Compound & Space group & Theory & Formation energy [eV per atom] \\
\hline
ZrCo6P4 & P-6m2 & SevenNet-0 (machine-learned potential) & -0.79 \\
LaInAl & P63/mmc & DFT (PBEsol) & -0.49 \\
Ag2Al2S3Te & C2 & r2SCAN meta-GGA & -0.78 \\
CuMg14FeO16 & P4/mmm & r2SCAN+U & -2.79 \\